{"compound": "BeCd4Se5", "space_group": "I-4", "method": "r²SCAN+rVV10 shifted to the HSE06 gap", "refractive index extrapolated to infinite wavelength": 2.48, "electronic dielectric constant": 6.14, "RI at 589 nm": 2.77, "birefringence Δn at long wavelengths": 0.011, "589 nm birefringence": 0.023, "direct absorption edge (α = 1 μm⁻¹) [eV]": 2.00}
{"compound": "α-iron tetraphosphide", "space_group": "P21/c", "method": "r²SCAN shifted to the HSE06 gap", "refractive index extrapolated to infinite wavelength": 3.68, "electronic dielectric constant": 13.5, "RI at 589 nm": 4.19, "birefringence Δn at long wavelengths": 0.065, "589 nm birefringence": 0.073, "direct absorption edge (α = 1 μm⁻¹) [eV]": 2.31}